DFT results

compound, symmetry, system, theory, calculated band gap [eV], expt.
tetragonal KBr2F11, "I4/mcm, No. 140", -, HSE06, 4.46, -
orthorhombic CuCsClBr, "Cmcm, No. 63", -, HSE06, 3.29, -
In6TaVO8, Pmm2, -0.8% biaxial strain in the (001) plane, HSE06, 1.85, -
rhombohedral Al4GaSb5, "R3m, No. 160", -, HSE06 with spin-orbit coupling, 1.14, "Al0.8Ga0.2Sb (alloy, F-43m): band gap = 1.49 eV (300 K, cast ingot, p-type 8.6e17 to 2.8e18 cm-3, optical)"
NiCo2Si3, -, "(11-20) film, roughly 8 Å in thickness, a {110} face of the cubic parent, outermost cobalt substituted with iridium", HSE06, 0.00, -
tetragonal AuCoBa2N, "P4/mmm, No. 123", -, LDA, 0.00, -
half-Heusler ZrNiGe, F-43m, -, r²SCAN, 0.82, -
orthorhombic AlPt2La, "Pnma, No. 62", -, r²SCAN, 0.00, -
Zn6S5Se, P31m, -, HSE06, 3.25, -
chalcopyrite AlInAs2, -, -, HSE06, 1.64, -
SrCu3S3, P63/m, -, HSE06, 0.00, -
triclinic C26H20N2O2S4, "P-1, No. 2", -, HSE06, 1.34, -
rhombohedral NbLaBa2O6, "R-3, No. 148", -, HSE06, 4.72, -
orthorhombic CuAgCa2O4, "Cmce, No. 64", -, HSE06, 0.91, -
rhombohedral TaBSe, "R-3m, No. 166", -, HSEsol, 0.00, -
hexagonal FeN3O3Br, "P6_3mc, No. 186", at 1 GPa, HSE06+D3, 2.44, -
monoclinic Pd7Ag2F18, "P2_1/c, No. 14", -, r²SCAN+rVV10, 0.06, -
(100)-oriented tetragonal MoWTa surface, "I4mm, No. 107", 12.7 Å thick film, HISS+SOC, 0.00, -
Zr2V2C3N, C2/m, -, HSE06, 0.00, -
Sc4SiSe3, I4/mmm, -, r²SCAN+SOC, 0.00, -
SrZrPd2, P4/mmm, -0.5% biaxial strain in the (001) plane, MN12-SX, 0.00, -
Hg3O2, Cc, -, HSE06, 1.98, -
cubic Rh6Mg2C, "Fm-3m, No. 225", -, HSE06, 0.00, -
(11-20)-oriented rhombohedral Ra2AsI surface, "R-3m, No. 166", 4.9 Å thick film, HISS, 1.66, -